DFT results

When holes in MgZn2O3 (Immm) is calculated with r²SCAN+SOC, the Seebeck coefficient at 600 K and a carrier concentration of 1e+18 cm⁻³ is 804 uV/K, the Seebeck coefficient at 600 K and a carrier concentration of 1e+19 cm⁻³ is 606 uV/K, the Seebeck coefficient at 600 K and a carrier concentration of 1e+20 cm⁻³ is 409 uV/K and the Seebeck coefficient at 600 K and a carrier concentration of 1e+21 cm⁻³ is 224 uV/K. We ran r²SCAN+SOC on holes in TiP2S6 (Fdd2) and found that its Seebeck coefficient at 600 K and a carrier concentration of 1e+18 cm⁻³ is 727 uV/K, its Seebeck coefficient at 600 K and a carrier concentration of 1e+19 cm⁻³ is 529 uV/K, its Seebeck coefficient at 600 K and a carrier concentration of 1e+20 cm⁻³ is 330 uV/K and its Seebeck coefficient at 600 K and a carrier concentration of 1e+21 cm⁻³ is 131 uV/K. We ran r²SCAN+SOC on p-type transport in CoPSe (P21/c) (remark: The undoped crystal's own electrons and holes change the coefficient by 10 μV/K or more up to 10¹⁹ per cm³ at 600 K and up to 10²⁰ at 900 K, and the second set's often at heavier doping and lower temperature too. Those values hang on the gap, and on giving electrons and holes the same relaxation time. r2SCAN usually makes a gap too narrow. HSE06 gives these bands a gap of 0.92 eV) and found that its Seebeck coefficient at 600 K and a carrier concentration of 1e+18 cm⁻³ is 160 uV/K, its Seebeck coefficient at 600 K and a carrier concentration of 1e+19 cm⁻³ is 253 uV/K, its Seebeck coefficient at 600 K and a carrier concentration of 1e+20 cm⁻³ is 155 uV/K and its Seebeck coefficient at 600 K and a carrier concentration of 1e+21 cm⁻³ is 43 uV/K. When p-type transport in BaThBr6 (Pmma) is calculated with r²SCAN+SOC, the Seebeck coefficient at 600 K and a carrier concentration of 1e+18 cm⁻³ is 718 uV/K, the Seebeck coefficient at 600 K and a carrier concentration of 1e+19 cm⁻³ is 520 uV/K, the Seebeck coefficient at 600 K and a carrier concentration of 1e+20 cm⁻³ is 324 uV/K and the Seebeck coefficient at 600 K and a carrier concentration of 1e+21 cm⁻³ is 144 uV/K. When holes in Na3SnSi3O9F (C2/m) is calculated with r²SCAN+SOC (remark: The holes are so heavy that they may hop rather than move in bands, which the calculation assumes), the Seebeck coefficient at 600 K and a carrier concentration of 1e+18 cm⁻³ is 750 uV/K, the Seebeck coefficient at 600 K and a carrier concentration of 1e+19 cm⁻³ is 552 uV/K, the Seebeck coefficient at 600 K and a carrier concentration of 1e+20 cm⁻³ is 353 uV/K and the Seebeck coefficient at 600 K and a carrier concentration of 1e+21 cm⁻³ is 154 uV/K. When p-type transport in Cd2Zn2Te3Se (C2) is calculated with HSE06+SOC, the Seebeck coefficient at 600 K and a carrier concentration of 1e+18 cm⁻³ is 556 uV/K, the Seebeck coefficient at 600 K and a carrier concentration of 1e+19 cm⁻³ is 361 uV/K, the Seebeck coefficient at 600 K and a carrier concentration of 1e+20 cm⁻³ is 183 uV/K and the Seebeck coefficient at 600 K and a carrier concentration of 1e+21 cm⁻³ is 64 uV/K. We ran r²SCAN+SOC on electrons in RbSmSe2 (R-3m) and found that its Seebeck coefficient at 600 K and a carrier concentration of 1e+18 cm⁻³ is -623 uV/K, its Seebeck coefficient at 600 K and a carrier concentration of 1e+19 cm⁻³ is -425 uV/K, its Seebeck coefficient at 600 K and a carrier concentration of 1e+20 cm⁻³ is -234 uV/K and its Seebeck coefficient at 600 K and a carrier concentration of 1e+21 cm⁻³ is -83 uV/K. When holes in ZnAl2TeSe3 (P1) is calculated with HSE06+SOC, the Seebeck coefficient at 600 K and a carrier concentration of 1e+18 cm⁻³ is 671 uV/K, the Seebeck coefficient at 600 K and a carrier concentration of 1e+19 cm⁻³ is 474 uV/K, the Seebeck coefficient at 600 K and a carrier concentration of 1e+20 cm⁻³ is 283 uV/K and the Seebeck coefficient at 600 K and a carrier concentration of 1e+21 cm⁻³ is 114 uV/K.